First-principles data

SnHf (P2_13); r2SCAN; interband ε2 at 0.5 eV 76; interband ε2 at 0.75 eV 56; interband ε2 at 1 eV 34; interband ε2 at 1.25 eV 23; interband ε2 at 1.5 eV 17; interband ε2 at 2 eV 15
AlNiCoZr (F-43m); r2SCAN; interband ε2 at 0.5 eV 11; interband ε2 at 0.75 eV 16; interband ε2 at 1 eV 15; interband ε2 at 1.25 eV 14; interband ε2 at 1.5 eV 15; interband ε2 at 2 eV 32
CrAl2S4 (Fd-3m); r2SCAN; interband ε2 at 3 eV 1.7; interband ε2 at 5 eV 7.8
GaZnSrBa (R3m); r2SCAN+rVV10; interband ε2 at 3 eV 3.9; interband ε2 at 5 eV 3.5
ZrHf2C2 (R-3m); r2SCAN; interband ε2 at 3 eV 14; interband ε2 at 5 eV 8.6
AlPd4NiAs (P4/mmm); r2SCAN; interband ε2 at 0.5 eV 18; interband ε2 at 0.75 eV 42; interband ε2 at 1 eV 63; interband ε2 at 1.25 eV 83; interband ε2 at 1.5 eV 45; interband ε2 at 2 eV 21
CaSc5Ga6 (C2/m); r2SCAN; interband ε2 at 0.5 eV 30; interband ε2 at 0.75 eV 29; interband ε2 at 1 eV 31; interband ε2 at 1.25 eV 29; interband ε2 at 1.5 eV 28; interband ε2 at 2 eV 23
SrLaPt2As2 (P-3m1); r2SCAN; interband ε2 at 0.5 eV 8.7; interband ε2 at 0.75 eV 9.0; interband ε2 at 1 eV 28; interband ε2 at 1.25 eV 29; interband ε2 at 1.5 eV 14; interband ε2 at 2 eV 8.2
LaAg3 (Pmmn); r2SCAN; interband ε2 at 3 eV 5.6; interband ε2 at 5 eV 7.5
ZnPdZr4 (P4/mmm); r2SCAN; interband ε2 at 0.5 eV 50; interband ε2 at 0.75 eV 44; interband ε2 at 1 eV 38; interband ε2 at 1.25 eV 32; interband ε2 at 1.5 eV 30; interband ε2 at 2 eV 25
Au3Cu4Pd4 (Immm); r2SCAN; interband ε2 at 3 eV 9.6; interband ε2 at 5 eV 5.2
Au6LaCa2 (P6/mmm); r2SCAN; interband ε2 at 0.5 eV 71; interband ε2 at 0.75 eV 24; interband ε2 at 1 eV 13; interband ε2 at 1.25 eV 12; interband ε2 at 1.5 eV 12; interband ε2 at 2 eV 11